DFT results

r²SCAN+rVV10 predicts that Ba<sub>2</sub>CuRhSb<sub>2</sub> (space group P-6m2) has a formation energy of -0.81 eV/atom.

r²SCAN+U gives Co2IBr3 (space group P2221) a formation energy of -0.59 eV/atom.

PBEsol predicts that pyrochlore O<sub>7</sub>Ti<sub>2</sub>Y<sub>2</sub> has a formation energy of -3.44 eV/atom. Experiment gives it a formation enthalpy of -3874 kJ/mol (298 K).

r2SCAN gives Hf2Ti3Bi2 (space group C2/m) a formation energy of -0.18 eV/atom.

revTPSS predicts that B<sub>3</sub>Cr<sub>5</sub> (space group I4/mcm) has a formation energy of -0.46 eV/atom. In the lab, it shows a formation enthalpy of -248.9 kJ/mol (tetragonal, 298 K).

r2SCAN gives Pt<sub>6</sub>ScTa (space group P4/mmm) a formation energy of -0.95 eV/atom.

r2SCAN predicts that CaGaNO (space group Pca2<sub>1</sub>) has a formation energy of -1.78 eV/atom.

r2SCAN gives Al<sub>4</sub>Au<sub>3</sub>Ca<sub>2</sub>Si<sub>2</sub> (space group Cmmm) a formation energy of -0.62 eV/atom.

r2SCAN gives Hf<sub>5</sub>P<sub>6</sub> (space group C2/m) a formation energy of -1.30 eV/atom.

r2SCAN gives rock-salt GdN a formation energy of -1.71 eV/atom. Experimentally, GdN (Fm-3m) has a formation enthalpy of -331 kJ/mol (rock salt).

r2SCAN predicts that PaSc<sub>3</sub>Tc<sub>3</sub> (space group R3m) has a formation energy of -0.35 eV/atom.

r2SCAN gives OsPS (space group P2<sub>1</sub>/c) a formation energy of -0.57 eV/atom.

r²SCAN+rVV10 predicts that CdNa<sub>2</sub>Se<sub>2</sub> (space group P3m1) has a formation energy of -1.04 eV/atom.

HSE06+D3(BJ) predicts that Ga<sub>3</sub>InSe<sub>2</sub>Te<sub>2</sub> (space group R3m) has a formation energy of -0.47 eV/atom.

r2SCAN gives BaCd (space group Pm-3m) a formation energy of -0.35 eV/atom.

r²SCAN+rVV10 predicts that C<sub>10</sub>H<sub>6</sub>BrNO<sub>2</sub> (space group P-1) has a formation energy of 0.10 eV/atom.